Computed values

Compound & Space group & Functional & Remark & Result \\
\hline
a-In-Zn-O (cation ratio In:Zn = 66:34) & - & r²SCAN+rVV10 & a learned potential made the glass & vibrational entropy at 300 K 2.79 k_B per atom; zero-point energy 58.6 meV/atom \\
Mn$_3$FeP$_2$ (manganese iron phosphide) & Pmc2$_1$ & r²SCAN & - & energy above hull 24 meV/atom; cohesive energy 4.04 eV/atom; states at Fermi level 0.40 per eV per atom; unenhanced Sommerfeld coefficient 5.58 mJ/(mol K²); density 6.45 g/cm³ \\
Ti$_6$C$_3$O$_2$N & C2/m & r²SCAN & - & energy above hull 0.0 meV/atom; cohesive energy 6.93 eV/atom; states at Fermi level 0.31 per eV per atom; unenhanced Sommerfeld coefficient 8.6 mJ/(mol K²); density 5.15 g/cm³ \\
WB$_2$ (tungsten boride) & R-3m & PET-OMAD-S (machine-learned potential) & - & entropy at 298.15 K 44.16 J/(mol K) \\